* TiGa3 contact to c-BN(001): r²SCAN interfacial energy σ 3.26 J m⁻²
* HfC contact to InGaAs2(001): r²SCAN interfacial energy σ 0.604 J m⁻²
* Pd2Ge on AlGaN2(000-1): r²SCAN interfacial energy σ 2.19 J m⁻²
* TiSi2 contact to Si(001), with interfacial S: r²SCAN interfacial energy σ 1.35 J m⁻²